Computed values

Mg4Pt2GaGe (P-6m2, No. 187) by r2SCAN+rVV10 -> unit cell volume 139.9 Å³, number of formula units Z 1
Ti2Si3 (P-4c2, No. 116) by DFT (r2SCAN) -> unit cell volume (Z = 4) 334.3 Å³
CaHOF (R3m, No. 160) by hybrid DFT (HSE06) -> unit cell volume (hexagonal axes) 166.6 Å³, number of formula units Z 3, volume per atom 13.88 Å³
ordered AlSe0.5S0.5 (R3m, No. 160) by MACE-MPA-0+D3(BJ) (machine-learned potential) -> unit cell volume (hexagonal axes, 12 atoms) 272.7 Å³, volume per atom 22.73 Å³
ScReZn (R3m, No. 160) by DFT (r2SCAN) -> unit cell volume (hexagonal axes, Z = 12) 611.3 Å³
MnIn2S2Se2 (P1, No. 1) by r2SCAN+rVV10 -> unit cell volume (Z = 1) 182.5 Å³
RbSc2Cl6 (Fd-3m, No. 227) by DFT (r2SCAN) -> unit cell volume (Z = 8) 2318 Å³
LiHS (lithium hydrosulfide) (Pmc21, No. 26) by WC -> unit cell volume 183.5 Å³, number of formula units Z 4